[HSE06 + spin-orbit coupling] NaAuSe₂ in #14, electron carriers: Seebeck coefficient (1e+18 cm⁻³ doping, 300 K) = -627 μV/K, Seebeck coefficient (1e+19 cm⁻³ doping, 300 K) = -429 μV/K, Seebeck coefficient (1e+20 cm⁻³ doping, 300 K) = -240 μV/K, Seebeck coefficient (1e+21 cm⁻³ doping, 300 K) = -83 μV/K
[r²SCAN] La₄CeN₅ in #79: interband ε_2 averaged over 800–2500 nm = 5.7